Sn2AuNiSr in P4/nmm, no. 129 | DFT (r2SCAN) | spectral width of the indefinite-permittivity range 0.00 eV | mean imaginary part of the interband dielectric function from 800 to 2500 nm 28
Ag2Mg7Sr3 in R-3m, no. 166 | DFT (r2SCAN) | spectral width of the indefinite-permittivity range 0.00 eV | mean imaginary part of the interband dielectric function from 800 to 2500 nm 36
BaCaPd4In2 in P-6m2 | DFT (r2SCAN) | spectral width of the indefinite-permittivity range 0.00 eV | mean imaginary part of the interband dielectric function from 800 to 2500 nm 21
Co4Si in I4/m | DFT (r2SCAN) | spectral width of the indefinite-permittivity range 0.00 eV | mean imaginary part of the interband dielectric function from 800 to 2500 nm 34